First-principles data

* Pd<sub>5</sub>AuIn<sub>6</sub> in Cmmm: DFT (r2SCAN) reflectivity for light of wavelength 450 nm 52 %, reflectivity for light of wavelength 550 nm 56 %, reflectivity for light of wavelength 633 nm 59 %, reflectivity for light of wavelength 650 nm 60 %
* BPSe<sub>4</sub> in I222: r²SCAN+rVV10 vibrational free energy F<sub>vib</sub> at T = 50 K 46 meV per atom, vibrational free energy F<sub>vib</sub> at T = 100 K 41 meV per atom, vibrational free energy F<sub>vib</sub> at T = 200 K 22 meV per atom, vibrational free energy F<sub>vib</sub> at T = 298 K -7 meV per atom, vibrational free energy F<sub>vib</sub> at T = 600 K -133 meV per atom, vibrational free energy F<sub>vib</sub> at T = 1000 K -358 meV per atom
* Pa<sub>9</sub>O<sub>2</sub>N<sub>14</sub> in P-3: DFT (r2SCAN) product of resistivity and electron mean free path along the least favourable axis 54.3 ×10⁻¹⁶ Ω m²
* InSbSe<sub>4</sub> in P2/m: HSE06+SOC thermopower S at 300 K (undoped, direction of third-highest electrical conductivity) -192 uV/K, thermopower S at 600 K (undoped, direction of third-highest electrical conductivity) -54 uV/K, thermopower S at 900 K (undoped, direction of third-highest electrical conductivity) -15 uV/K
* NbNi<sub>2</sub>Zn in Pmmn: DFT (r2SCAN) Nb magnetic moment 0.10 μB, Ni magnetic moment 0.31 μB
* Ba<sub>2</sub>Ag<sub>6</sub>Ga<sub>3</sub> in P-62m: DFT (r2SCAN) free-carrier plasma energy without interband screening 3.69 eV, energy of the lowest-lying plasmon 7.99 eV, −Re(ε)/Im(ε) at a wavelength of 633 nm 0.55, opaque-surface solar absorptance α<sub>sol</sub> 35 %, daylight transmission at 10 nm thickness 29 %, width of the photon-energy range with hyperbolic dispersion 0.00 eV
* TiIr in P4/mmm: DFT (LDA) density of states within about 0.2 eV of the Fermi energy 1.019 states/eV per atom, average Fermi velocity 4.195 10⁵ m/s
* NaHgReO<sub>4</sub> in Cmcm: r²SCAN+rVV10 magnitude of e²qQ/h at the Re site 352 MHz, maximum rhenium nuclear quadrupole resonance (NQR) frequency 95.3 MHz
* ordered Sc<sub>2</sub>S<sub>0.5</sub>Se<sub>0.5</sub>Te<sub>2</sub> in R3m: hybrid DFT (HSE06) computed energy band gap 0.65 eV
* Zr3NiGe2 in Pnma: DFT (r2SCAN) product of resistivity and electron mean free path along the least favourable axis 42.6 ×10⁻¹⁶ Ω m²
* Mn<sub>2</sub>Fe<sub>3</sub>Ni<sub>2</sub> in C2/m, (100)-oriented surface, 9.9 Å film: PET-OMat-S (machine-learned potential) (remark: not the ground state) surface energy 2.38 J/m2
* Ag<sub>6</sub>SiO<sub>4</sub>(SeO<sub>4</sub>) in I4<sub>1</sub>/amd, Vac<sub>Ag</sub>, site 8e at 0 0.25 0.11, in equilibrium with the phases into which the crystal would decompose: r²SCAN with HSE06 band edges formation energy with the Fermi level at midgap 1.04 eV
* BaO<sub>2</sub> in Pnma: DFT (r2SCAN) electronic part of the relative permittivity (ε<sub>el</sub>) 3.50, ε<sub>ion</sub> 12.6, n 1.87, birefringence 0.058, sub-bandgap reflectance 0.092, electronic polarizability volume 5.42 Å³ per formula unit; vs expt.: BaO2 (I4/mmm): refractive index = 1.85 (at 589 nm, greatest principal value)
* Y<sub>6</sub>IrCu<sub>5</sub> in Cmmm: DFT (r2SCAN) minimum yttrium–iridium bond distance d<sub>min</sub> 2.96 angstrom, minimum yttrium–copper bond distance d<sub>min</sub> 2.97 angstrom
* Pr<sub>2</sub>O<sub>2</sub>Te in I4/mmm, Cl<sub>O</sub>: r²SCAN with HSE06 band edges (remark: 4f levels left out) (+1/0) level relative to the valence band maximum 2.29 eV, donor ionization energy (+1/0) 0.07 eV
* Ca<sub>4</sub>ScPd<sub>5</sub> in P4/mmm: DFT (r2SCAN) product of resistivity and electron mean free path along the least favourable axis 22.4 ×10⁻¹⁶ Ω m²